{"formula": "Ga4 Np1", "sg": "#74", "xc": "r2SCAN", "mean Bader basin volume V_Bader of Np [Å³]": 21.8, "mean Bader basin volume V_Bader of Ga [Å³]": 18.2}